Simulation summary

At the DFT (r2SCAN) level, CaNiGa₆ (space group P4/mmm) (remark: metallic, and in good metals electrons carry most of the heat) shows an electron thermal conductivity ke at 300 K (WF law) of 52 W/mK, a K/G of 2.13, a longitudinal speed of sound of 4.61 km s⁻¹, a S-wave velocity VS of 2.48 km s⁻¹, an average acoustic velocity of 2.76 km s⁻¹, a TD of 316 K and a theoretical minimum κL of 0.79 W/mK.
At the DFT (r2SCAN) level, Hf₄SiC₂As (space group P-6m2) (remark: metallic, and in good metals electrons carry most of the heat) shows an electron thermal conductivity ke at 300 K (WF law) of 22 W/mK, a K/G of 1.54, a longitudinal speed of sound of 5.40 km s⁻¹, a S-wave velocity VS of 3.18 km s⁻¹, an average acoustic velocity of 3.53 km s⁻¹, a TD of 420 K and a theoretical minimum κL of 1.0 W/mK.
At the DFT (r2SCAN) level, Ti₄GeSi₇ (space group P-1) (T = 300 K) (remark: metallic, and in good metals electrons carry most of the heat; the lattice part leaves out scattering by electrons, so may be too high) shows an electronic contribution to the thermal conductivity (WF law, PBEsol, 300 K) of 39 W/mK, an a-axis lattice thermal conductivity of 18 W/mK, a lattice contribution to the b-axis thermal conductivity of 12 W/mK and a LTC along the c-axis of 18 W/mK.
According to DFT (r2SCAN), RuRh₂Ga₃ (space group P4/mmm) (remark: metallic, and in good metals electrons carry most of the heat) has an electron thermal conductivity ke at 300 K (WF law) of 83 W/mK, a K/G of 2.25, a longitudinal speed of sound of 5.71 km s⁻¹, a S-wave velocity VS of 3.02 km s⁻¹, an average acoustic velocity of 3.37 km s⁻¹, a TD of 422 K and a theoretical minimum κL of 1.2 W/mK.
At the DFT (r2SCAN) level, Ca₂Pt₃CuSi₄ (space group P-4m2) (remark: metallic, and in good metals electrons carry most of the heat) shows an electron thermal conductivity ke at 300 K (WF law) of 26 W/mK, a K/G of 2.84, a longitudinal speed of sound of 4.85 km s⁻¹, a S-wave velocity VS of 2.37 km s⁻¹, an average acoustic velocity of 2.67 km s⁻¹, a TD of 308 K and a theoretical minimum κL of 0.80 W/mK.
According to DFT (r2SCAN), Sc₄InS₂ (space group Cmcm) (remark: metallic, and in good metals electrons carry most of the heat) has an electron thermal conductivity ke at 300 K (WF law) of 12 W/mK, a K/G of 1.82, a longitudinal speed of sound of 6.01 km s⁻¹, a S-wave velocity VS of 3.38 km s⁻¹, an average acoustic velocity of 3.77 km s⁻¹, a TD of 409 K and a theoretical minimum κL of 0.95 W/mK.
At the DFT (r2SCAN) level, Pd2ZrGa (space group P63/mmc) (remark: metallic, and in good metals electrons carry most of the heat) shows an electron thermal conductivity ke at 300 K (WF law) of 26 W/mK, a K/G of 3.16, a longitudinal speed of sound of 5.00 km s⁻¹, a S-wave velocity VS of 2.36 km s⁻¹, an average acoustic velocity of 2.66 km s⁻¹, a TD of 307 K and a theoretical minimum κL of 0.82 W/mK.
According to DFT (r2SCAN), CaLaMgAg (space group P4mm) (remark: metallic, and in good metals electrons carry most of the heat) has an electronic contribution to the thermal conductivity (WF law, PBEsol, 300 K) of 15 W/mK, a K/G of 1.99, a longitudinal speed of sound of 3.67 km s⁻¹, a S-wave velocity VS of 2.01 km s⁻¹, an average acoustic velocity of 2.24 km s⁻¹, a TD of 218 K and a theoretical minimum κL of 0.46 W/mK.
At the DFT (r2SCAN) level, HfZrMoCu (space group F-43m) (remark: metallic, and in good metals electrons carry most of the heat) shows an electron thermal conductivity ke at 300 K (WF law) of 39 W/mK, a K/G of 2.50, a longitudinal speed of sound of 4.77 km s⁻¹, a S-wave velocity VS of 2.43 km s⁻¹, an average acoustic velocity of 2.73 km s⁻¹, a TD of 312 K and a theoretical minimum κL of 0.79 W/mK.
According to DFT (r2SCAN), PdCuAgAu (space group P4mm) (remark: metallic, and in good metals electrons carry most of the heat) has an electron thermal conductivity ke at 300 K (WF law) of 310 W/mK, a K/G of 3.93, a longitudinal speed of sound of 3.90 km s⁻¹, a S-wave velocity VS of 1.70 km s⁻¹, an average acoustic velocity of 1.92 km s⁻¹, a TD of 230 K and a theoretical minimum κL of 0.66 W/mK.
At the DFT (r2SCAN) level, Nb₄N₅ (space group I4/m) (remark: metallic, and in good metals electrons carry most of the heat) shows an electron thermal conductivity ke at 300 K (WF law) of 6.7 W/mK, a K/G of 1.70, a longitudinal speed of sound of 8.45 km s⁻¹, a S-wave velocity VS of 4.85 km s⁻¹, an average acoustic velocity of 5.39 km s⁻¹, a TD of 716 K and a theoretical minimum κL of 2.0 W/mK.
At the DFT (r2SCAN) level, Ti₄GaSn (space group C2/m) (remark: metallic, and in good metals electrons carry most of the heat) shows an electron thermal conductivity ke at 300 K (WF law) of 23 W/mK, a K/G of 1.75, a longitudinal speed of sound of 5.99 km s⁻¹, a S-wave velocity VS of 3.41 km s⁻¹, an average acoustic velocity of 3.79 km s⁻¹, a TD of 437 K and a theoretical minimum κL of 1.1 W/mK.